DFT results

formula	symmetry	functional	phonon heat capacity at 298 K in the harmonic approximation (r2SCAN+U) [J/(mol K)]	experiment
Fe3O4	I4_1/amd	r2SCAN+U, harmonic, at constant volume	137.2	Fe3O4 (magnetite, Fd-3m): heat capacity = 151 J/(mol K) (291 to 318 K, mean over range)